Calculated properties

LiAlS<sub>2</sub> (lithium aluminum disulfide) (space group I-42d, tetragonal)
functional: AM05
cell volume: 317.8 Å³
number of formula units Z: 4

Zn<sub>3</sub>Cu<sub>2</sub>Rh<sub>2</sub> (space group R-3m, rhombohedral)
functional: r2SCAN+SOC
cell volume (hexagonal axes, 21 atoms): 270.7 Å³

PrRbSe<sub>2</sub> (space group R-3m, rhombohedral)
functional: r2SCAN+rVV10
cell volume (hexagonal axes): 392.9 Å³
number of atoms in the cell: 12

Zn<sub>5</sub>Ca<sub>3</sub>O<sub>8</sub> (space group P3m1, trigonal)
functional: rigid-ion Morse (force field)
cell volume (Z = 1): 224.7 Å³